## Gd3C (Immm)
PET-OMat-S (machine-learned potential) results
cell volume V: 210.8 Å³
number of formula units Z: 2
volume per atom: 26.35 Å³

## Hf2C (Fd-3m)
MS-PBEl results
unit-cell volume (Z = 16): 783.5 Å³

## MoF6 (P-31m)
PET-MAD-S 1.6+D3(BJ) (machine-learned potential) results
unit cell volume (7 atoms): 95.42 Å³

## NiCaGe (P4/nmm)
r2SCAN meta-GGA results
volume of the conventional unit cell: 114.4 Å³
number of formula units Z: 2

## lead dihydride (PbH2) (Fm-3m)
SCAN results
cell volume V: 174.1 Å³
number of formula units Z: 4
volume per atom: 14.51 Å³

## MoSi3C4 (Cm)
r2SCAN meta-GGA results
cell volume: 176.7 Å³
number of formula units Z: 2

## ScLuSi2O7 (C2)
SevenNet-l3i5 (machine-learned potential) results
unit-cell volume (Z = 2): 269.0 Å³

## AlBeH5 (P2_1)
r2SCAN meta-GGA results
conventional cell volume: 123.5 Å³
number of formula units Z: 2
volume per atom: 8.820 Å³

## AlAg6In (P4/mmm)
GGA-PBEsol results
volume of the unit cell (8 atoms): 135.8 Å³
volume per atom: 16.97 Å³

## InGa2P3 (P63mc)
r2SCAN meta-GGA results
volume of the conventional unit cell: 264.5 Å³
number of atoms in the cell: 12
volume per atom: 22.04 Å³

## PtMn (P4/mmm)
PET-OMat-S (machine-learned potential) results
remark: doubtful: it relaxed to a cell whose proportions differ from the given one's by over 8%
unit cell volume (Z = 1): 29.97 Å³

## Mg6SSe2Te3 (Pm)
DFT-LDA results
cell volume V (12 atoms): 341.9 Å³
volume per atom: 28.50 Å³

## vanadium pentoxide (V2O5) (C2/m)
r²SCAN+rVV10 results
cell volume V: 720.2 Å³
number of formula units Z: 8
volume per atom: 12.86 Å³

## silver metaborate (AgBO2) (C2/c)
HSE06 hybrid DFT results
unit cell volume (16 atoms): 201.0 Å³

## NaLuBi2O6 (R3)
BLYP results
unit cell volume (hexagonal axes, Z = 3): 473.5 Å³

## HfSi5C6 (P3m1)
GFN1-xTB (tight binding) results
cell volume: 145.2 Å³
number of atoms in the cell: 12